Calculated properties

Cu2 Ge2 Tm1 in I4/mmm, #139 by r²SCAN → product of resistivity and electron mean free path along the least favourable axis 20.4 ×10⁻¹⁶ Ω m²
SiP (silicon phosphide) in R3m, #160 by r²SCAN+rVV10 → E_form -0.17 eV/atom; vs measured: SiP (Cmc21): formation enthalpy -62 kJ/mol (298 K, relative to white phosphorus)